Computed values

## Co3Mn2Ni3Pt4 (P2/m, No. 10)
MACE-MPA-0 (machine-learned potential) results
unit cell volume: 157.5 Å³
number of atoms in the cell: 12
volume per atom: 13.12 Å³

## I5MnRbSr (C2/c, No. 15)
r2SCAN+U+rVV10 results
cell volume V: 1475 Å³
number of atoms in the cell: 32

## Cr4Mg2CAs (P-3m1)
HSE06 results
remark: doubtful
unit cell volume (Z = 1): 134.7 Å³
volume per atom: 16.84 Å³

## 4H-cadmium(II) telluride
PBEsol results
volume of the unit cell: 270.9 Å³
number of atoms in the cell: 8

## Sr2RuPbO6 (P4/mmm)
SevenNet-l3i5 (machine-learned potential) results
conventional cell volume: 142.3 Å³
number of atoms in the cell: 10

## Ga3In2P2Sb3 (R3m, No. 160)
PBEsol results
volume of the unit cell (hexagonal axes): 819.3 Å³
number of formula units Z: 3

## NO14SbW3 (R-3m, No. 166)
r2SCAN+U results
conventional cell volume (hexagonal axes): 816.8 Å³
number of atoms in the cell: 57
volume per atom: 14.33 Å³

## Cs6Hg4KP4Rb (Cm, No. 8)
PET-OMAD-S (machine-learned potential) results
remark: doubtful: it relaxed to a cell whose proportions differ from the given one's by over 8%
cell volume V: 1450 Å³
number of formula units Z: 2
volume per atom: 45.32 Å³

## S4SnZr (P2/m, No. 10)
HSE06+D3 results
cell volume: 130.4 Å³
number of formula units Z: 1
volume per atom: 21.74 Å³

## ordered La2TiMg0.5Zn0.5N (I4/mmm, No. 139)
HISS results
volume of the conventional unit cell: 467.1 Å³
number of atoms in the cell: 20

## CuPd5 (P4/mmm, No. 123)
PBEsol results
conventional cell volume (6 atoms): 84.22 Å³

## Ag3Cu3Sn2 (Pm, No. 6)
PET-OMAD-S (machine-learned potential) results
unit cell volume (8 atoms): 128.1 Å³

## AlIrMnNi (Pmmm, No. 47)
LDA results
unit cell volume: 49.44 Å³
number of atoms in the cell: 4

## Ag2BGaO4 (I-4, No. 82)
PBEsol results
cell volume: 178.0 Å³
number of atoms in the cell: 16

## H2Li2O5S (P21, No. 4)
PBEsol results
unit cell volume (Z = 2): 204.6 Å³
volume per atom: 10.23 Å³

## CuHoNiSi2 (P4/nmm, No. 129)
r2SCAN results
unit-cell volume (Z = 2): 149.6 Å³

## BrS2Sb2ScSe2 (C2/m, No. 12)
LDA results
unit cell volume (Z = 2): 372.4 Å³

## AlAs4BGaIn (Pm, No. 6)
HSEsol results
cell volume V (Z = 1): 168.4 Å³
volume per atom: 21.05 Å³

## Sc3Nb3Ni10B4 (Amm2)
PBE results
volume of the unit cell (Z = 2): 490.0 Å³

## GeMgNi (P4/nmm, No. 129)
r2SCAN+rVV10 results
conventional cell volume (6 atoms): 92.46 Å³
volume per atom: 15.41 Å³

## AlIn3P2Sb2 (R3m, No. 160)
r2SCAN results
cell volume V (hexagonal axes): 692.2 Å³
number of formula units Z: 3

## yttrium selenide fluoride (P63/mmc, No. 194)
SevenNet-0 (machine-learned potential) results
cell volume: 262.1 Å³
number of formula units Z: 4

## Hg1212 (Hg1212)
r2SCAN results
unit cell volume (12 atoms): 191.3 Å³

## CaClO6Tl (P312, No. 149)
PBEsol results
conventional cell volume: 113.6 Å³
number of formula units Z: 1